RbYRuH6 (F-43m) / LDA / conventional cell volume: 391.8 Å³ / number of formula units Z: 4